First-principles data

[r2SCAN+rVV10] monoclinic Cs3NdSm2Te6 (C2/m, No. 12) (remark: 4f levels left out): theoretical band gap = 1.49 eV
[r2SCAN+SOC] orthorhombic GeRh2(100) surface (Pnma, No. 62), 10.8 Å film: theoretical band gap = 0.00 eV